DFT results

DFT (LDA) predicts that orthorhombic Sc₃AsS₂ (space group No. 71) has a unit cell volume of 209.1 Å³ and a number of atoms in the cell of 12.
PET-OMat-S (machine-learned potential) gives orthorhombic Hf₂RuN (space group No. 71) a unit cell volume (Z = 2) of 125.8 Å³ and a volume per atom of 15.73 Å³.